Crystal  System  Theory  Remark  Result
amorphous ZrO2  Ga on Zr's site, mean over sites  HSE06 hybrid DFT  this method missed its lab check; a learned potential made the glass  unrelaxed charge transition level from E_VBM, 0 → -1 in the 0 geometry 2.85 eV; vertical trap depth below the conduction band edge for q = 0 → -1 2.36 eV; unrelaxed charge transition level from E_VBM, -2 → -1 in the -2 geometry 3.13 eV; vertical trap depth below the conduction band edge for q = -2 → -1 2.09 eV; unrelaxed charge transition level from E_VBM, -3 → -2 in the -3 geometry 2.29 eV; vertical trap depth below the conduction band edge for q = -3 → -2 2.93 eV
amorphous Al0.2857Mg0.1429O0.5714  point defect H_O, mean over sites  HSE06 hybrid DFT  this method missed its lab check; a learned potential made the glass  unrelaxed charge transition level from E_VBM, 0 → +1 in the 0 geometry 2.33 eV; vertical trap depth below the conduction band edge for q = 0 → +1 2.85 eV; unrelaxed charge transition level from E_VBM, -1 → 0 in the -1 geometry 2.47 eV; vertical trap depth below the conduction band edge for q = -1 → 0 2.67 eV
amorphous La0.4O0.6  point defect Sc_La, mean over sites  HSE06 hybrid DFT  this method missed its lab check; a learned potential made the glass  unrelaxed charge transition level from E_VBM, +1 → 0 in the +1 geometry 2.18 eV; vertical trap depth below the conduction band edge for q = +1 → 0 2.58 eV
amorphous N0.5714Si0.4286  point defect Pb_Si, mean over sites  HSE06 hybrid DFT  this method missed its lab check in oxides; a learned potential made the glass; only 1 of 6 sites gave a value  unrelaxed charge transition level from E_VBM, 0 → +1 in the 0 geometry -0.29 eV; vertical trap depth below the conduction band edge for q = 0 → +1 4.20 eV
amorphous Hf0.3333O0.6667  point defect C_i, mean over sites  HSE06 hybrid DFT  this method missed its lab check; a learned potential made the glass; only 3 of 6 sites gave a value  unrelaxed charge transition level from E_VBM, +2 → +1 in the +2 geometry 5.11 eV; vertical trap depth below the conduction band edge for q = +2 → +1 0.57 eV
amorphous Si0.3636N0.1818O0.4545  point defect O_N, mean over sites  HSE06 hybrid DFT  this method missed its lab check in oxides; a learned potential made the glass; HSE06 spreads holes too much in silica; often inside a band  unrelaxed charge transition level from E_VBM, 0 → -1 in the 0 geometry 5.78 eV; vertical trap depth below the conduction band edge for q = 0 → -1 -0.29 eV
amorphous Ta0.2857O0.7143  point defect Lu_Ta, mean over sites  HSE06 hybrid DFT  this method missed its lab check; a learned potential made the glass  unrelaxed charge transition level from E_VBM, -1 → -2 in the -1 geometry 3.53 eV; vertical trap depth below the conduction band edge for q = -1 → -2 1.35 eV
amorphous Te0.3333O0.6667  point defect Mo_Te, mean over sites  HSE06 hybrid DFT  this method missed its lab check; a learned potential made the glass  unrelaxed charge transition level from E_VBM, +2 → +1 in the +2 geometry 3.43 eV; vertical trap depth below the conduction band edge for q = +2 → +1 0.50 eV; unrelaxed charge transition level from E_VBM, +1 → +2 in the +1 geometry 0.74 eV; vertical trap depth below the conduction band edge for q = +1 → +2 3.18 eV; unrelaxed charge transition level from E_VBM, 0 → +1 in the 0 geometry 1.01 eV; vertical trap depth below the conduction band edge for q = 0 → +1 2.92 eV